Simulation summary

Within r2SCAN+rVV10, AmPbI4 (space group C2/m, No. 12) is found to have an energy above hull of 7 meV/atom, a cohesive energy of 3.10 eV/atom, a density of 6.23 g/cm³ and a formation energy with spin-orbit coupling of -1.088 eV/atom.
Within r²SCAN, Ni4Co2B (space group P4/nbm, No. 125) (remark: the magnetic order is undecided) is found to have a net magnetic moment of 0.74 μB per atom.